Compound & Symmetry & System & Theory & Result \\
\hline
LaAuSb2 & P4/nmm & - & r²SCAN & highest phonon energy 19 meV \\
tetragonal ordered Ba0.75Ca0.25Au & P4/mmm, tetragonal & - & r²SCAN & wavelength (dip in reflectance) 480 nm; reflectance (dip in reflectance) 27 % \\
orthorhombic Fe4TaB2 & Cmmm, orthorhombic & - & r2SCAN + spin-orbit coupling & magnetic anisotropy constant 0.39 MJ/m³; magnetic anisotropy energy 0.045 meV per magnetic atom; magnetic anisotropy field 0.67 T; magnetic hardness parameter 0.47; bound on the energy product 433 kJ/m³; spin magnetisation 1.48 T \\
tetragonal GdRbS4 & P4/nbm, tetragonal & - & HSE06 with independent particles, at long wavelengths & long-wave birefringence by independent particles on HSE06's bands 0.291; long-wave refractive index by independent particles on HSE06's bands 2.26 \\
orthorhombic NpCuCsSe3 & Cmcm, orthorhombic & - & r2SCAN+rVV10 shifted to the HSE06 gap & refractive index at 589 nm (along a) 3.14; refractive index at 589 nm (along b) 2.47; refractive index at 589 nm (along c) 3.15 \\
orthorhombic Cu3NiCo & Imm2, orthorhombic & at 20 GPa & PBEsol & net moment 0.35 μB per atom \\
orthorhombic La3TlO6 & Cmc21, orthorhombic & - & r²SCAN & nearest neighbours (Tl–O) 2.09 Å; nearest neighbours (La–O) 2.37 Å \\
rhombohedral AcBrClF & R3m, rhombohedral & temperature: 300 K & r2SCAN+rVV10 & lattice thermal conductivity 2.5 W/(m K); isotopically pure lattice thermal conductivity 2.5 W/(m K); lattice thermal conductivity in 100 nm grains 1.8 W/(m K); lattice thermal diffusivity 1.7 mm²/s; isochoric heat capacity 1.45 MJ/(m³ K); heat capacity weighted anharmonic linewidth percent of frequency 2.5 \\